BaGaSnH (space group P3m1, no. 156), K_Ba defect by hybrid DFT (HSE06) → transition level above valence band (0/-1) 0.00 eV, transition level below conduction band (0/-1) 0.82 eV
TiTc(110) (Pm-3m)/GaSb(110) (F-43m) interface by r2SCAN+rVV10 with HSE06 band edges (remark: this method failed a lab check: a barrier's change between two metals on one substrate) → electron barrier 0.35 eV, hole barrier 0.26 eV
Ca3Rh2Ge7 (space group Cmmm, no. 65) by DFT (r2SCAN) → interband ε2 (0.5 eV) 85, interband ε2 (0.75 eV) 48, interband ε2 (1 eV) 33, interband ε2 (1.25 eV) 27, interband ε2 (1.5 eV) 22, interband ε2 (2 eV) 14
Sc15Sb17S48 (space group P1) by DFT (r2SCAN) → density 3.87 g/cm³, energy above competing phases 48 meV/atom, cohesive energy 4.21 eV/atom